Calculated properties

## OsEr<sub>3</sub> in Pnma, no. 62
r2SCAN results
remark: metallic, and in good metals electrons carry most of the heat
K/G: 2.15
speed of longitudinal sound waves: 3.24 km/s
transverse speed of sound: 1.74 km/s
mean sound velocity v<sub>m</sub>: 1.94 km/s
T<sub>D</sub>: 196 K
theoretical minimum κ<sub>L</sub>: 0.43 W/m-K

## SrOs3RhB4 in I-4
Meep, on r²SCAN results
wire-grid polarisation extinction ratio for 365 nm light: 28.2 dB
wire grid polarizer transmission (365 nm): 66 %

## Pt<sub>5</sub>Ca in P6/mmm, no. 191, neutral platinum vacancy defect
r²SCAN with the RPA's correction results
platinum vacancy energy E<sub>vac</sub> with the random-phase approximation (RPA) correction: 1.24 eV

## cubic Y2O3 in Ia-3, Ge on Y's site next to a vacancy of O
HSE06 results
total magnetization for charge state q = +3: 0 Bohr magnetons
total magnetization for charge state q = +1: 0 Bohr magnetons
total magnetization for charge state q = -1: 0 Bohr magnetons
total magnetization for charge state q = -2: 1 Bohr magnetons
total magnetization for charge state q = -3: 0 Bohr magnetons

## ScAu4Zn3 in P4/mmm
r2SCAN results
reflectance at a wavelength of 450 nm: 57 %
reflectance at a wavelength of 550 nm: 63 %
reflectance at a wavelength of 633 nm: 66 %
reflectance at a wavelength of 650 nm: 67 %

## RhSbAs in P2<sub>1</sub>/c, no. 14
HSE06 with spin–orbit coupling results
intrinsic S at room temperature (DOS scattering model): -130 uV/K
intrinsic S at T = 600 K (DOS scattering model): -84 uV/K
intrinsic S at T = 900 K (DOS scattering model): -21 uV/K

## orthorhombic TiBaO<sub>3</sub>
r2SCAN results
m*<sub>DOS</sub> (electrons): 1.0 m_e
N<sub>C</sub> (300 K): 2.6e+19 cm^-3
energy offset of the second conduction band from the first: 0.12 eV
hole mass: 1.8 m_e
m*<sub>DOS</sub>,h: 4.3 m_e
valence band effective density of states N<sub>v</sub> at room temperature: 2.2e+20 cm^-3

## FeV in I4/mcm, no. 140
PBEsol results
theoretical density: 7.51 g cm⁻³
energy relative to competing phases: 226 meV per atom
density of states at the Fermi level: 1.14 per eV per atom

## Ga<sub>2</sub>Ir<sub>4</sub>ScMg in P4/mmm, no. 123, neutral antisite gallium on the magnesium sublattice, relative to the pure elements, supercell of 32 atoms
r²SCAN+SOC results
formation energy: -0.3 eV

## Y2FeGa3 in P63/mmc
r2SCAN results
total magnetic moment per atom: 0.0 μB/atom

## Ru<sub>2</sub>V in Immm, no. 71, ε<sub>biax</sub> = +1.6% in the (100) plane
r2SCAN results
mean density of states in a window of roughly ±0.2 eV centred on E<sub>F</sub>: 1.297 states/eV per atom
average v<sub>F</sub>: 3.345 10⁵ m/s
E<sub>strained</sub> − E<sub>unstrained</sub>: 9.497 meV per atom
average in-plane stress (tensile positive): 7.248 GPa

## CaAs in P-62m, no. 189, arsenic vacancy defect, Wyck. 4h, x/a = 1/3, y/b = 2/3, z/c = 0.22, growth limit with the lowest defect E<sub>f</sub>
r²SCAN+rVV10 with HSE06 band edges results
midgap formation energy: 0.50 eV

## Pb<sub>3</sub>BaO<sub>4</sub> in P-62c, no. 190
vdW-DF-cx results
atomic volume: 20 Å³/atom

## Al<sub>2</sub>ScGe in I4/mmm, no. 139
r2SCAN results
absorptive part ε<sub>2</sub> of the interband dielectric function averaged from 800 to 2500 nm: 32

## La<sub>9</sub>Sb<sub>5</sub>O<sub>5</sub> in P4/n, no. 85
r²SCAN+rVV10 results
interband part of Im ε(ω) at a photon energy of 0.5 eV: 3.5
interband part of Im ε(ω) at a photon energy of 0.75 eV: 1.9
interband part of Im ε(ω) at a photon energy of 1 eV: 1.1
interband part of Im ε(ω) at a photon energy of 1.25 eV: 1.3
interband part of Im ε(ω) at a photon energy of 1.5 eV: 3.2
interband part of Im ε(ω) at a photon energy of 2 eV: 5.4

## Fm-3m VN(100) on P42/n Ag4SiO4(111)
r²SCAN+rVV10 results
smallest cross-interface atomic separation: 1.81 Å
interface dipole: -1.64 eV